Computed values

r2SCAN+U gives CsSrPuCl₆ (space group P-31c, No. 163) an E_hull of 27 meV/atom and a density ρ of 3.16 g/cm3.
r2SCAN predicts that Sr2Cu2CoO2S2 (space group I4/mmm) has an E_hull of 65 meV/atom, a cohesive energy Ec of 4.64 eV per atom and a density ρ of 5.38 g/cm3.
r2SCAN gives MgSn₂O₃ (space group Pnma, No. 62) an E_hull of 101 meV/atom, a cohesive energy Ec of 4.62 eV per atom, a density ρ of 5.47 g/cm3 and a DFT+SOC formation energy of -1.823 eV per atom.
r2SCAN+rVV10 predicts that C₂H₂CdClN₃ (space group C2/c, No. 15) has an E_hull of 197 meV/atom, a cohesive energy Ec of 4.33 eV per atom and a density ρ of 3.10 g/cm3.
r2SCAN gives Ca2YRuO6 (space group Pc) an E_hull of 13 meV/atom, a cohesive energy Ec of 5.89 eV per atom and a density ρ of 4.82 g/cm3.
r2SCAN+rVV10 predicts that CsTlHfCl₆ (space group P-31c, No. 163) has an E_hull of 90 meV/atom, a cohesive energy Ec of 4.00 eV per atom, a density ρ of 3.84 g/cm3 and a DFT+SOC formation energy of -2.013 eV per atom.
r2SCAN gives Ca₃Nd₂UN₆ (space group C2/m, No. 12) (remark: 4f levels left out) an E_hull of 8 meV/atom and a density ρ of 6.42 g/cm3.
r2SCAN gives beta-trilithium arsenate an E_hull of 0.0 meV/atom, a cohesive energy Ec of 4.46 eV per atom and a density ρ of 3.20 g/cm3. Measurements on Li3AsO4 (Pmn21) find a density of 3.07 g/cm³ (orthorhombic, 288 K).
r2SCAN gives KNpO4 (space group P21/c) an E_hull of 46 meV/atom, a cohesive energy Ec of 5.37 eV per atom, a density ρ of 5.53 g/cm3 and a DFT+SOC formation energy of -2.657 eV per atom.
r2SCAN+rVV10 predicts that K₂TlAsCl₆ (space group R3, No. 146) has an E_hull of 48 meV/atom, a cohesive energy Ec of 2.99 eV per atom, a density ρ of 3.11 g/cm3 and a DFT+SOC formation energy of -1.464 eV per atom.
r2SCAN+rVV10 gives C₂₆H₃₆Cd₂N₂S₆ (space group P-1, No. 2) an E_hull of 146 meV/atom, a cohesive energy Ec of 4.46 eV per atom and a density ρ of 1.66 g/cm3.
r2SCAN+rVV10 gives C₁₆H₁₈ClNO₂S (space group P-1, No. 2) an E_hull of 233 meV/atom, a cohesive energy Ec of 4.75 eV per atom and a density ρ of 1.44 g/cm3.
r2SCAN gives zinc metaarsenite (space group P4₂/mbc, No. 135) an E_hull of 20 meV/atom, a cohesive energy Ec of 4.04 eV per atom and a density ρ of 4.64 g/cm3. In experiments on ZnAs2O4 (leiteite, P21/c), the density is 4.62 g/cm³ (single crystal).
r2SCAN+rVV10 gives C₃H₁₀N₁₀O₂ (space group P-1, No. 2) an E_hull of 324 meV/atom, a cohesive energy Ec of 4.10 eV per atom and a density ρ of 1.71 g/cm3.
r2SCAN predicts that NaTlMg2Cl8 (space group P2/m) has an E_hull of 45 meV/atom, a cohesive energy Ec of 3.10 eV per atom, a density ρ of 3.25 g/cm3 and a DFT+SOC formation energy of -1.677 eV per atom.
r2SCAN gives Rb₃RhO₃ (space group Cmcm, No. 63) an E_hull of 0.0 meV/atom, a cohesive energy Ec of 3.54 eV per atom and a density ρ of 4.38 g/cm3.